Calculations on Pmmn Ag3Sn(001) on Fm-3m LiBr(100) with r2SCAN+rVV10 yield a shortest interfacial contact distance of 3.00 Å and an interfacial dipole of 0.505 eV.
With r2SCAN, we obtain for MoW2TaP4(11-20) in #187 (slab thickness = 4.8 Å) a work function φ of 4.59 eV.
Calculations on Mo3Nb in #123 with TM yield a mean atomic volume of 16.1 A^3/atom.
Calculations on Sn-119 Mossbauer data on Sn2HgMgAs4 in #82 with r2SCAN+rVV10 yield a mean IS (vs. CaSnO3 or SnO2) of 1.79 mm/s.
With r2SCAN, we obtain for V2Nb2GeSi in #99 an interband imaginary permittivity ε″ at 0.5 eV of 114, an interband imaginary permittivity ε″ at 0.75 eV of 54, an interband imaginary permittivity ε″ at 1 eV of 32, an interband imaginary permittivity ε″ at 1.25 eV of 27, an interband imaginary permittivity ε″ at 1.5 eV of 24 and an interband imaginary permittivity ε″ at 2 eV of 25.
With r2SCAN, we obtain for AlIn2As2Sb in #119 (at 3 GPa) a lowest optical-branch frequency at the BZ center (negative for an imaginary mode) of 39.51 cm⁻¹, a mean phonon thermal conductivity κph at a temperature of 300 K of 10.23 W m-1 K-1, a 300 K lattice thermal conductivity (LTC) transverse to the c axis of 12.07 W m-1 K-1 and an average κL at 300 K (isotopically pure) of 10.26 W m-1 K-1.
With vdW-DF-C09, we obtain for substitutional Pt on the Ni site (Pt_Ni) in CuNiCoTi in #216 (1 in every 8 substituted) a density of states within about 0.4 eV of the Fermi energy of 0.610 states/eV per atom.
Calculations on a neutral vacancy on the Mg sublattice (V_Mg) in AgMg3Ba2Ge4 in #115 (2g (0, 0.5, 0.63), magnesium-rich growth) with r2SCAN yield a formation energy of the unrelaxed defect of 1.62 eV and a ΔM_tot of 0.0 Bohr magnetons.
With PBEsol, we obtain for PbSr4S5 in #139 an average electron effective mass of 0.21 m_0.
With r2SCAN, we obtain for SmRbS2 in #166 (remark: 4f moments left out) a total magnetic moment per atom of 0.00 Bohr magnetons per atom.
With r2SCAN+rVV10, we obtain for NbAs2(10-1) [C2/m]/YAlO3(110) [Pnma] (remark: this method failed a lab check: work of separation) an ideal work of separation (W_sep) of 0.74 J/m^2.
Calculations on hole transport in As2Te2S in #2 with HSE06 + spin-orbit coupling yield a Seebeck coefficient at 900 K and a carrier concentration of 1e+18 cm⁻³ of -119 μV K⁻¹, a Seebeck coefficient at 900 K and a carrier concentration of 1e+19 cm⁻³ of 388 μV K⁻¹, a Seebeck coefficient at 900 K and a carrier concentration of 1e+20 cm⁻³ of 254 μV K⁻¹ and a Seebeck coefficient at 900 K and a carrier concentration of 1e+21 cm⁻³ of 99 μV K⁻¹.